Formula, Symmetry, Method, Result
C6H4O2NCl (nitrochlorobenzene), P-1, r²SCAN+rVV10, formation energy relative to the convex hull 268 meV/atom; cohesive energy 5.15 eV/atom; D_calc 1.76 g/cc
Rb2SiS4, C2/m, r²SCAN+rVV10, formation energy relative to the convex hull 0.0 meV/atom; cohesive energy 3.83 eV/atom; D_calc 2.77 g/cc
Rb3RhF7, Cm, r²SCAN, formation energy relative to the convex hull 39 meV/atom; cohesive energy 3.76 eV/atom; D_calc 3.89 g/cc
AuTlI3, C2/m, r²SCAN+rVV10, formation energy relative to the convex hull 13 meV/atom; cohesive energy 2.43 eV/atom; D_calc 6.90 g/cc; E_form (SOC) -0.281 eV/atom